Computed values

Q: What does hybrid DFT (HSE06) give for trigonal Ge1 O88 Sr7 Ta32 (P312)?
A: The calculated bandgap energy is 4.40 eV.

Task: estimate the DFT (r2SCAN) result for Dy5Tl3 (P63/mcm) (remark: 4f levels left out).
Answer: calculated Eg^SOC 0.00 eV

Task: estimate the HSEsol result for tetragonal Cu1 La1 O1 S1 (P4/nmm).
Answer: length of lattice vector a 3.945 Å and c 8.432 Å
Experimentally, it has a = 3.993, c = 8.553 Å (ZrCuSiAs type).

Task: estimate the PET-OMat-S (machine-learned potential) result for hexagonal Ga2 Hf6 Ni1 (P-62m).
Answer: bulk modulus K 115 GPa

Q: What does DFT (r2SCAN) give for Al4Si3O12 (I-42d) (temperature: 300)?
A: The κL,c(300 K) from DFT (r2SCAN) + phonon BTE is 16.42 W/(m K).

Q: What does optB86b-vdW give for MgFe2O4 (Imma)?
A: The site-resolved spin magnetic moment of Fe is 3.40 μ_B.
In experiments on MgFe2O4 (spinel, Fd-3m), the ordered moment is 2.48 μB (for Fe, Fe3+ on octahedral B site, 14 mol% Mg on A sites, neutron diffraction).

Task: estimate the DFT (r2SCAN) result for the hexagonal N1 V1(10-12) surface (P63/mmc).
Answer: workfunction 3.81 eV
Experiment gives N1 V1 (Fm-3m) a work function of 2.75 eV (thermionic emission).

Task: estimate the r²SCAN+rVV10 result for orthorhombic Cl6 Gd4 Si1 (Pbam).
Answer: principal EFG component Vzz at the Si site -0.75 ×10²¹ V/m² and η of the EFG at Si 0.74

Task: estimate the DFT (PBEsol) result for tetragonal ordered Hf0.5Zr0.5IrCoPb (P-4m2).
Answer: DOS within ~0.2 eV of EF 0.615 states/eV per atom, spin polarization near the Fermi level 30.48 %, shear modulus (VRH average) 43.38 GPa, E_Hill 120.1 GPa, C11 219.0 GPa and C12 120.3 GPa

Task: estimate the mBEEF result for the (001) surface of Zn2SiF8 (C2/m) (8.5 Å film) (remark: doubtful: it includes the strain energy of another functional's geometry).
Answer: surface formation energy 0.21 J m-2

Task: estimate the DFT (r2SCAN) result for orthorhombic Ag3 Y2 (Fdd2).
Answer: worst-axis resistivity scaling figure of merit ρ0 × λ 22.2 ×10⁻¹⁶ Ω m²

Q: What does r²SCAN with HSE06 band edges give for Sb on Sn's site in SnB4O7 (Pmn21) (in the growth that favours it most) (remark: further charges may be stable)?
A: The formation energy in the +1 charge state with the Fermi level at the valence band maximum is -0.94 eV, the formation energy in the 0 charge state with the Fermi level at the valence band maximum is 2.31 eV and the formation energy in the -1 charge state with the Fermi level at the valence band maximum is 6.42 eV.

Q: What does r²SCAN+U give for trigonal Cr1 In1 O6 Te1 (P-31c) (absolute temperature 300 K)?
A: The lattice thermal conductivity along the a axis within a single 100 nm grain is 9.3 W/(m K), the lattice thermal conductivity along the b axis within a single 100 nm grain is 9.3 W/(m K) and the κL along c in a single 100 nm grain is 8.1 W/(m K).

Q: What does hybrid DFT (HSE06) give for the tetragonal ordered ZnTe0.5Se0.5(100) surface (P-4m2) (ZnSe-terminated, with ZnTe beneath, from the bulk band edges)?
A: The surface ionization potential is 5.75 eV.

Q: What does hybrid DFT (HSE06) give for the Al–vacancy complex (Al_Si–V_O) in hafnon (HfSiO4) (remark: another spin is within 0.1 eV)?
A: The defect magnetic moment μ in the q = -3 state is 0 μ_B.

Task: estimate the DFT (r2SCAN) result for tetragonal Au1 Nb1 Zr1 (P4/nmm).
Answer: Drude plasma energy ħΩ_p 4.65 eV, Fermi-surface rms average of vF 4.46 ×10⁵ m/s, resistivity–mean free path product (ρλ) 10.6 ×10⁻¹⁶ Ω m², lowest free-carrier plasma energy 3.89 eV, ħω_p (max) 4.98 eV and resistivity × MFP along the best axis 8.93 ×10⁻¹⁶ Ω m²

Q: What does SOGGA give for tetragonal Co1 Ni4 Si3 Y2 (P-4m2) (ε_[100] = -2%, uniaxial)?
A: The net spin moment is 0.19 μB per atom.

Q: What does r²SCAN shifted to the HSE06 gap give for monoclinic Cs1 Ge2 La1 O6 (C2/c)?
A: The direct-transition absorption onset at α = 1 × 10⁴ cm⁻¹ is 5.75 eV, the calculated excess of the optical onset over the energy gap is 0.33 eV, the direct-transition absorption onset at α = 10 × 10⁴ cm⁻¹ is 6.46 eV, the direct optical absorption coefficient α at λ = 589 nm is 0.00 per μm and the ideal solar conversion efficiency of a 0.5 micron thick PV cell without phonon-assisted absorption is 0.0 %.

Task: estimate the r²SCAN+rVV10 result for Sc2NiP (Amm2).
Answer: formation enthalpy -1.12 eV atom⁻¹

Task: estimate the hybrid DFT (HSE06) result for Cs2FeMoS4 (Fddd).
Answer: calculated bandgap energy 1.09 eV

Task: estimate the DFT (PBEsol) result for rhombohedral Au2 Ni1 Sr1 (R3m).
Answer: DOS within ~0.2 eV of EF 0.511 states/eV per atom, Fermi-surface average of vF 5.430 10⁵ m/s, shear modulus (VRH average) 23.77 GPa, E_Hill 63.43 GPa, C11 131.8 GPa and C12 56.38 GPa

Q: What does DFT (PBEsol) give for MnAs2 (Pnnm)?
A: The formation enthalpy is -0.26 eV atom⁻¹.

Q: What does DFT (r2SCAN) give for the 151Eu Mössbauer spectrum of trigonal Eu1 O6 Sb1 Ti1 (P312)?
A: The δIS (Eu, rel. to EuF3) is 1.4 mm/s.

Q: What does hybrid DFT (HSE06) give for a vanadium-for-Zr substitution in tetragonal ZrO2?
A: The (2-/3-) triple acceptor level above the valence band is 5.70 eV and the (2-/3-) triple acceptor level below the conduction band is 0.01 eV.

Task: estimate the DFT (r2SCAN) result for cubic Mn4 N12 P6 S1 (I-43m).
Answer: magnitude of e²qQ/h at the S site 0.263 MHz and S NQR frequency ν_NQR (highest line) 0.131 MHz

Q: What does DFT (r2SCAN) give for monoclinic BaI2·2H2O (C2/c)?
A: The magnitude of e²qQ/h at the O site is 8.47 MHz, the O NQR frequency ν_NQR (highest line) is 2.31 MHz, the principal EFG component Vzz at the I site is -3.02 ×10²¹ V/m², the η of the EFG at I is 0.75, the magnitude of e²qQ/h at the I site is 50.3 MHz and the I NQR frequency ν_NQR (highest line) is 13.9 MHz.

Q: What does DFT (r2SCAN) give for tetragonal Ca3 La1 N6 Ni1 Ti2 (I4mm) (remark: the magnetic order is undecided)?
A: The maximum local magnetic moment is 0.68 μ_B, the magnetization is 0.06 T, the spin polarization ratio at the Fermi energy (absolute value) is 95 % and the min(E_non-FM) − EFM is 0.0 meV per magnetic atom.

Q: What does r²SCAN+rVV10 give for Ba2CaWO6(101) covered by Ba5Ta4O15(0001)?
A: The interfacial work of separation is 1.83 J m-2, the closest atomic contact across the interface is 2.33 Å and the interfacial dipole shift is 0.69 eV.

Q: What does DFT (r2SCAN) give for tetragonal La2 N2 Ni1 (I4/mmm)?
A: The C11 is 201 GPa, the C12 is 75.3 GPa, the C13 is 65.5 GPa, the C33 is 253 GPa, the C44 is 35.3 GPa and the C66 is 69.6 GPa.

Task: estimate the DFT (r2SCAN) result for monoclinic Sm2MoO6.
Answer: averaged Sm self-IFC 216 N/m, averaged Mo self-IFC 781 N/m and averaged O self-IFC 215 N/m

Task: estimate the DFT (r2SCAN) result for orthorhombic La1 Si3 Y1 (Cmcm).
Answer: ε″ (interband, 0.5 eV) 68, ε″ (interband, 0.75 eV) 47, ε″ (interband, 1 eV) 36, ε″ (interband, 1.25 eV) 32, ε″ (interband, 1.5 eV) 26 and ε″ (interband, 2 eV) 16

Q: What does DFT (r2SCAN) give for orthorhombic ordered MgSn0.5Ge0.5N2 (Pmn21)?
A: The NLO coefficient d_powder is 0.92 pm/V, the largest nonlinear optical coefficient d with fundamental and second harmonic polarised in the same direction is 1.41 pm/V and the Miller's ratio is 0.013 pm/V.